Computed values

crystal	symmetry	method	cell volume (Z = 2) [Å³]	volume per atom [Å³]
Mn7As3P	Amm2	PET-OMat-S (machine-learned potential)	297.4	13.52